Simulation summary

Cd2OSe (I-42d) by r²SCAN -> mean Bader charge (Cd) 1.02 e, mean Bader charge (O) -1.20 e, mean Bader charge (Se) -0.83 e
Sr2ZnS3 (Pnma), Li on Zn's site by r2SCAN with HSE06 band edges -> zero phonon line (electron capture at charge 0) 2.82 eV, relaxation energy (electron capture at charge 0) 0.67 eV, mean phonon energy (electron capture at charge 0) 28 meV, lower bound on the Huang Rhys factor (electron capture at charge 0) 23.8, classical barrier to nonradiative capture (electron capture at charge 0) 1.75 eV, emission peak if radiative (electron capture at charge 0) 2.16 eV